Simulation summary

Compound & Symmetry & Method & Result \\
\hline
Hg3Bi2S2Cl8 & C2/m & r²SCAN+D3(BJ) & volume of the conventional unit cell (Z = 2) 799.4 Å³; volume per atom 26.65 Å³ \\
tetragonal IrNi$_8$ & I4/mmm & HSEsol & volume of the conventional unit cell 201.0 Å³; number of atoms in the cell 18; volume per atom 11.17 Å³ \\
orthorhombic ScRu$_2$RhB$_2$ & Cmmm & BLYP & volume of the conventional unit cell (12 atoms) 159.2 Å³; volume per atom 13.26 Å³ \\
MgAl & R-3m & PET-OMAD-S (machine-learned potential) & volume of the conventional unit cell (hexagonal axes, 6 atoms) 113.6 Å³; volume per atom 18.93 Å³ \\
spinel indium zinc sulfide & - & r²SCAN+rVV10 & volume of the conventional unit cell (Z = 8) 1191 Å³ \\
orthorhombic Y$_9$V$_8$Fe$_2$Ge$_{10}$ & Immm & PBE & volume of the conventional unit cell 1088 Å³; number of formula units Z 2 \\
orthorhombic Al$_2$Sn$_2$Se$_3$S & Fmm2 & r2SCAN & volume of the conventional unit cell 824.6 Å³; number of formula units Z 4 \\
orthorhombic Zn$_3$S$_2$Se & Imm2 & LDA & volume of the conventional unit cell (12 atoms) 232.7 Å³ \\
cubic zinc monoxide (ZnO) & F$\bar{4}$3m & r2SCAN & volume of the conventional unit cell (8 atoms) 94.94 Å³ \\
tetragonal CoPt$_2$Ni & P4/mmm & PBEsol & volume of the conventional unit cell 51.50 Å³; number of atoms in the cell 4 \\
trigonal In$_2$AlGaSSe$_3$ & P3m1 & r²SCAN+D3(BJ) & volume of the conventional unit cell 208.8 Å³; number of formula units Z 1 \\
rhombohedral TlSn$_2$(PO$_4$)$_3$ & R$\bar{3}$c & r2SCAN & volume of the conventional unit cell (hexagonal axes, Z = 6) 1508 Å³ \\
ScGa2AlO6 & R3 & PW91 & volume of the conventional unit cell (hexagonal axes, Z = 3) 307.9 Å³ \\
monoclinic BiIn$_2$SbTe$_4$ & P2/m & r²SCAN+rVV10 & volume of the conventional unit cell 256.4 Å³; number of atoms in the cell 8 \\
rhombohedral In$_4$C$_3$ & R$\bar{3}$m & PBEsol & volume of the conventional unit cell (hexagonal axes) 351.2 Å³; number of formula units Z 3; volume per atom 16.72 Å³ \\
GaSi3Sn4Bi4 & Cm & LDA & volume of the conventional unit cell (24 atoms) 584.6 Å³; volume per atom 24.36 Å³ \\
hexagonal Pr$_3$FeNi$_7$Al & P6$_3$/mmc & PBE & volume of the conventional unit cell (Z = 2) 381.4 Å³ \\
trigonal Y$_2$CI$_2$ & P$\bar{3}$c1 & r²SCAN+rVV10 & volume of the conventional unit cell 1931 Å³; number of atoms in the cell 70 \\
tetragonal LaRuCoSi$_2$ & I$\bar{4}$m2 & PBEsol & volume of the conventional unit cell (10 atoms) 164.8 Å³ \\
rhombohedral SnMgSe$_2$ & R$\bar{3}$m & PET-MAD-S 1.6 (machine-learned potential) & volume of the conventional unit cell (hexagonal axes, 12 atoms) 288.7 Å³ \\
tetragonal AgIn$_2$Sb & P4/mmm & BEEF-vdW & volume of the conventional unit cell 114.0 Å³; number of atoms in the cell 4; volume per atom 28.50 Å³ \\
CdNi3O4 & Pm-3n & PBEsol & volume of the conventional unit cell 157.4 Å³; number of formula units Z 2 \\
rhombohedral copper antimony diselenide (CuSbSe$_2$) & R3m & r2SCAN & volume of the conventional unit cell (hexagonal axes, 12 atoms) 309.4 Å³ \\
orthorhombic Rh$_5$Al$_3$ & Cmmm & HSE12 & volume of the conventional unit cell (16 atoms) 212.7 Å³ \\